Calculated properties

## rock-salt PbTe (Fm-3m)
PW91 results
cell volume: 281.8 Å³
number of atoms in the cell: 8
volume per atom: 35.22 Å³

## Ba3Sr9Bi4I4Br8 (P4/mmm, No. 123)
HSE results
unit-cell volume (28 atoms): 1189 Å³

## Nb2MoAs6 (C222, No. 21)
r²SCAN results
conventional cell volume: 311.5 Å³
number of formula units Z: 2
volume per atom: 17.31 Å³

## Y3IrO7 (P21/m, No. 11)
r²SCAN results
unit cell volume: 280.3 Å³
number of atoms in the cell: 22
volume per atom: 12.74 Å³

## Al2BP3 (I-4m2, No. 119)
GGA-PBEsol results
conventional cell volume (Z = 2): 206.8 Å³
volume per atom: 17.23 Å³

## La2Ti2O7 (C2/m)
PBEsol+U results
volume of the conventional unit cell (Z = 2): 365.6 Å³
volume per atom: 16.62 Å³

## Mn4ZnGaN2 (P-6m2, No. 187)
GGA-PBEsol results
unit cell volume: 83.70 Å³
number of formula units Z: 1
volume per atom: 10.46 Å³

## Sc2Tc (I4/mmm, No. 139)
r²SCAN results
volume of the conventional unit cell: 120.5 Å³
number of atoms in the cell: 6

## Zr2GaS4 (P2/m, No. 10)
r²SCAN results
unit cell volume: 169.0 Å³
number of formula units Z: 1

## Sn3WTe5 (Pc)
HSE06+D3 results
unit cell volume (36 atoms): 1008 Å³

## Ca2PdH4 (I4/mmm, No. 139)
WC results
volume of the unit cell (14 atoms): 167.5 Å³

## IrIn3Sn (C2/m, No. 12)
r²SCAN results
cell volume: 482.2 Å³
number of formula units Z: 4

## Ba4Ti2PtO10 (Cmce)
r²SCAN results
unit cell volume: 1019 Å³
number of atoms in the cell: 68

## CoPtNi6 (P-6m2, No. 187)
EAM (force field) results
unit cell volume (8 atoms): 89.12 Å³

## Tl2GeBr3Cl2I (Cm, No. 8)
PET-OMat-S (machine-learned potential) results
volume of the unit cell: 605.4 Å³
number of atoms in the cell: 18
volume per atom: 33.64 Å³

## YCu4Al2 (I4/mmm, No. 139)
r²SCAN results
unit-cell volume: 206.1 Å³
number of atoms in the cell: 14